Simulation summary

[r2SCAN+D3(BJ)] ordered Ta₀.₅Nb₁.₅Se in #99, -1.5% biaxial strain in the (001) plane: lowest optical phonon at the zone centre (negative if imaginary) = 48.09 cm⁻¹
[r²SCAN] TaNi5Al4 in P4/mmm: lowest optical phonon at the zone centre (negative if imaginary) = 81.03 cm⁻¹
[PET-OMAD-S (machine-learned potential)] InB₅Sb₆ in #156: lowest optical phonon at the zone centre (negative if imaginary) = 28.47 cm⁻¹
[r²SCAN] MoPt2-type VPt₂, +2% biaxial strain in the (001) plane, other dimensions held: lowest optical phonon at the zone centre (negative if imaginary) = 97.76 cm⁻¹
[CHGNet 0.3.0 (machine-learned potential)] iron monoboride in #63: lowest optical phonon at the zone centre (negative if imaginary) = 142.4 cm⁻¹
[PET-MAD-S 1.6 (machine-learned potential)] Ni2AuCd in P4/mmm, +1% uniaxial strain along [100]: lowest optical phonon at the zone centre (negative if imaginary) = 86.87 cm⁻¹
[PBEsol] Ga₇N₃Sb₄ in #146: lowest optical phonon at the zone centre (negative if imaginary) = 61.31 cm⁻¹
[PBEsol] CsCuCl2 in R-3m: lowest optical phonon at the zone centre (negative if imaginary) = 58.85 cm⁻¹
[r²SCAN] BaAu₂O₄ in #88: lowest optical phonon at the zone centre (negative if imaginary) = 87.78 cm⁻¹, mean lattice thermal conductivity at 300 K = 11.06 W/(m K), lattice thermal conductivity across the c axis at 300 K = 10.37 W/(m K), lattice thermal conductivity along the c axis at 300 K = 12.45 W/(m K), mean lattice thermal conductivity at 300 K with a single isotope of each element = 11.10 W/(m K)
[PET-MAD-S 1.6 (machine-learned potential)] FrPtF₆ in #166 (remark: doubtful: it relaxed to a cell whose proportions differ from the given one's by over 8%): lowest optical phonon at the zone centre (negative if imaginary) = 63.18 cm⁻¹
[PBEsol] ordered Mg₀.₅Zn₀.₅O in #12: lowest optical phonon at the zone centre (negative if imaginary) = 135.5 cm⁻¹, mean lattice thermal conductivity at 300 K = 8.708 W/(m K), mean lattice thermal conductivity at 300 K with a single isotope of each element = 8.835 W/(m K)
[MACE-MPA-0+D3(BJ) (machine-learned potential)] Lu₂InBiO₆ in #146: lowest optical phonon at the zone centre (negative if imaginary) = 95.05 cm⁻¹
[HSE06] ordered AgInSe₀.₅S₁.₅ in #5, +1.5% biaxial strain in the (001) plane: lowest optical phonon at the zone centre (negative if imaginary) = 37.29 cm⁻¹
[PBEsol] Ge5Si3 in Cm, -2% biaxial strain in the (010) plane: lowest optical phonon at the zone centre (negative if imaginary) = 62.12 cm⁻¹
[PBEsol] BaGa₄Ge₃ in #123: lowest optical phonon at the zone centre (negative if imaginary) = 51.10 cm⁻¹, resistivity from phonons at 300 K (in the basal plane) = 12.39 μΩ cm, resistivity from phonons at 300 K (along c) = 82.06 μΩ cm, electron-phonon coupling constant λ = 0.538, electrons' mean free path at 300 K = 8.404 nm
[PBEsol] Zr4AgGa in I422: lowest optical phonon at the zone centre (negative if imaginary) = 96.42 cm⁻¹
[r²SCAN] AcKSe₂ in #166: lowest optical phonon at the zone centre (negative if imaginary) = 85.20 cm⁻¹, mean electronic relative permittivity = 4.489, long-wavelength refractive index (mean over directions) = 2.119, birefringence (extraordinary less ordinary index) = -0.238
[PBEsol] Zr₃NbZn₂ in #123: lowest optical phonon at the zone centre (negative if imaginary) = 93.38 cm⁻¹, resistivity from phonons at 300 K (in the basal plane) = 32.81 μΩ cm, resistivity from phonons at 300 K (along c) = 80.99 μΩ cm, electron-phonon coupling constant λ = 0.703, electrons' mean free path at 300 K = 2.807 nm
[r2SCAN+D3(BJ)] WCl6 in R-3, at 2 GPa: lowest optical phonon at the zone centre (negative if imaginary) = 94.44 cm⁻¹
[HSE06+D3(BJ)] ZrTe2 in R-3m, +2.4% uniaxial strain along [11-20]: lowest optical phonon at the zone centre (negative if imaginary) = 104.8 cm⁻¹
[PET-MAD-S 1.6 (machine-learned potential)] CdGe3C2 in P3m1, at 5 GPa: lowest optical phonon at the zone centre (negative if imaginary) = 69.74 cm⁻¹
[HSE06] Pt₂RhAl in #123: lowest optical phonon at the zone centre (negative if imaginary) = 96.97 cm⁻¹
[HSE06] Fe₃Zn in #123: lowest optical phonon at the zone centre (negative if imaginary) = 77.42 cm⁻¹
[HSE06] chalcopyrite ZnSnAs2 in I-42d, -2.4% uniaxial strain along [001], other dimensions held: lowest optical phonon at the zone centre (negative if imaginary) = 63.64 cm⁻¹
[PBEsol] ordered Cd₀.₄Zn₀.₆S₀.₄Te₀.₆ in #160: lowest optical phonon at the zone centre (negative if imaginary) = 24.48 cm⁻¹
[SevenNet-l3i5 (machine-learned potential)] MgZr₄Cu in #123: lowest optical phonon at the zone centre (negative if imaginary) = 61.46 cm⁻¹
[PET-OMat-S (machine-learned potential)] ordered In₀.₂Al₀.₈P₀.₄As₀.₆ in #160: lowest optical phonon at the zone centre (negative if imaginary) = 41.56 cm⁻¹, mean lattice thermal conductivity at 300 K = 19.75 W/(m K), lattice thermal conductivity across the c axis at 300 K = 25.83 W/(m K), lattice thermal conductivity along the c axis at 300 K = 7.596 W/(m K), mean lattice thermal conductivity at 300 K with a single isotope of each element = 19.76 W/(m K)
[r²SCAN] Rb₂HOBr in #11, +1% uniaxial strain along [001]: lowest optical phonon at the zone centre (negative if imaginary) = 36.36 cm⁻¹, mean electronic relative permittivity = 2.409, long-wavelength refractive index (mean over directions) = 1.552
[PBEsol] cubic boron arsenide, -0.8% uniaxial strain along [110]: lowest optical phonon at the zone centre (negative if imaginary) = 691.2 cm⁻¹
[r²SCAN] Ti₂AlC in #160: lowest optical phonon at the zone centre (negative if imaginary) = 169.7 cm⁻¹
[PBEsol] BeHgS₂ in #26: lowest optical phonon at the zone centre (negative if imaginary) = 30.52 cm⁻¹
[PET-MAD-S 1.6 (machine-learned potential)] Sc₅Pd in #12: lowest optical phonon at the zone centre (negative if imaginary) = 80.86 cm⁻¹